First-principles data

When BaSm2PtO5 (P4/mbm) is calculated with full matrix elements in PBEsol, on HSE06's bands, the mobility of electrons from a full-matrix-element calculation is 28 cm²/(V s).